{"formula": "cubic YPdZn4", "sg": "F-43m", "xc": "r2SCAN meta-GGA", "real part of the dielectric constant at a wavelength of 633 nm": -6.1, "optical dielectric constant (imaginary part, 633 nm)": 44}
{"formula": "tetragonal CoCuSb", "sg": "P4/nmm", "xc": "r2SCAN meta-GGA", "real part of the dielectric constant at a wavelength of 633 nm": 2.9, "optical dielectric constant (imaginary part, 633 nm)": 15}
{"formula": "orthorhombic Sn3SbAs2", "sg": "Fmm2", "xc": "r²SCAN+rVV10", "real part of the dielectric constant at a wavelength of 633 nm": 1.4, "optical dielectric constant (imaginary part, 633 nm)": 36}
{"formula": "orthorhombic TaVW14", "sg": "Cmmm", "xc": "r2SCAN meta-GGA", "real part of the dielectric constant at a wavelength of 633 nm": 0.23, "optical dielectric constant (imaginary part, 633 nm)": 25}
{"formula": "WNi6Rh", "sg": "I4/mmm", "xc": "r2SCAN meta-GGA", "real part of the dielectric constant at a wavelength of 633 nm": -8.2, "optical dielectric constant (imaginary part, 633 nm)": 35}
{"formula": "Mg2BiN", "sg": "R-3m", "xc": "r2SCAN meta-GGA", "real part of the dielectric constant at a wavelength of 633 nm": 0.67, "optical dielectric constant (imaginary part, 633 nm)": 1.9}
{"formula": "tetragonal Rh2PdPt", "sg": "P4mm", "xc": "r2SCAN meta-GGA", "real part of the dielectric constant at a wavelength of 633 nm": -31, "optical dielectric constant (imaginary part, 633 nm)": 28}
{"formula": "CuGaAl4", "sg": "I41/amd", "xc": "r2SCAN meta-GGA", "real part of the dielectric constant at a wavelength of 633 nm": 27, "optical dielectric constant (imaginary part, 633 nm)": 20}
{"formula": "tetragonal LaZrIr2Al", "sg": "I-4m2", "xc": "r2SCAN meta-GGA", "real part of the dielectric constant at a wavelength of 633 nm": 6.9, "optical dielectric constant (imaginary part, 633 nm)": 14}
{"formula": "orthorhombic CuZnSb2", "sg": "Amm2", "xc": "r2SCAN meta-GGA", "real part of the dielectric constant at a wavelength of 633 nm": -5.3, "optical dielectric constant (imaginary part, 633 nm)": 11}
{"formula": "cubic EuNiH3", "sg": "Pm-3m", "xc": "r2SCAN meta-GGA", "real part of the dielectric constant at a wavelength of 633 nm": 3.0, "optical dielectric constant (imaginary part, 633 nm)": 5.1}
{"formula": "W2RuB2", "sg": "Immm", "xc": "r2SCAN meta-GGA", "real part of the dielectric constant at a wavelength of 633 nm": -0.13, "optical dielectric constant (imaginary part, 633 nm)": 32}